Simulation summary

compound & symmetry & case & lab value & method & calculated bandgap [eV] \\
\hline
pyrochlore yttrium dititanate & #227 & - & - & HSE06 hybrid DFT & 4.55 \\
Hf$_2$Nb$_2$NiPd & #99 & - & - & DFT (PBEsol) & 0.00 \\
Y$_2$PtSi (010) surface & #38 & thickness t = 5.9 Å & - & DFT (PBEsol) & 0.00 \\
TlNbTeO6 & Ima2 & - & - & HSE06 hybrid DFT & 4.14 \\
Mn(PO$_4$)F & #2 & - & - & HSE06 hybrid DFT & 1.92 \\
SiSn & #187 & under 0.5 GPa pressure & - & r²SCAN+D3(BJ) & 0.42 \\
W$_3$Ru & #223 & - & - & r2SCAN meta-GGA & 0.00 \\
CsPdS & #12 & - & - & HSE06 hybrid DFT & 0.00 \\
Ga$_4$BNP$_4$ & #8 & - & - & HSE06 hybrid DFT & 1.16 \\
NaInS2 & P3m1 & - & NaInS2 (R-3m): band gap = 2.3 eV & HSE06 hybrid DFT & 2.81 \\
Ag$_3$AuSe$_3$ & #2 & - & - & r2SCAN meta-GGA & 0.00 \\
Ca2ScCuO6 & Fm-3m & - & - & LDA+U & 0.00 \\